Simulation summary

Formula	Space group	Method	Result
Mn3Ni2	Immm	PBEsol	volume of the conventional unit cell (10 atoms) 104.3 Å³
h-TiAl2	-	PBEsol	volume of the unit cell 186.8 Å³; number of atoms in the cell 12; volume per atom 15.56 Å³
BiThTe2	P-3m1	r²SCAN+rVV10	cell volume 312.8 Å³; number of formula units Z 2
Hg3Bi2P4	Cm	r²SCAN+rVV10	unit cell volume 1794 Å³; number of atoms in the cell 72
Cd2Zn4SeS5	P1	HSE06	conventional cell volume 266.2 Å³; number of atoms in the cell 12
BaCaW2O8	I-4	AM05	unit cell volume 360.0 Å³; number of formula units Z 2
Zr3Ga5	Cmcm	PET-OMAD-S (machine-learned potential)	conventional cell volume 555.6 Å³; number of atoms in the cell 32
Ba2Ag2Al2GaSn3	C2	PBEsol	cell volume 503.1 Å³; number of formula units Z 2; volume per atom 25.16 Å³
ordered InAs0.25Sb0.75	I-42m	LAK	unit-cell volume (16 atoms) 568.8 Å³; volume per atom 35.55 Å³
YV8Fe4	Fmmm	PBE	unit cell volume 717.6 Å³; number of formula units Z 4
In2Al2NP3	P3m1	CHGNet 0.3.0 (machine-learned potential)	unit cell volume (8 atoms) 165.7 Å³; volume per atom 20.71 Å³
PrLuSe3	Cmcm	HSE06+D3	unit cell volume (20 atoms) 503.6 Å³; volume per atom 25.18 Å³
CuBi	Pmma	r²SCAN+rVV10	volume of the unit cell (8 atoms) 173.3 Å³; volume per atom 21.66 Å³
cubic KTaO3	-	r2SCAN	unit-cell volume (Z = 1) 63.80 Å³; volume per atom 12.76 Å³
ScBi2GaO6	R3	MACE-MPA-0 (machine-learned potential)	unit cell volume (hexagonal axes) 404.3 Å³; number of formula units Z 3
YGa	Cmcm	r²SCAN+rVV10	cell volume V (8 atoms) 189.1 Å³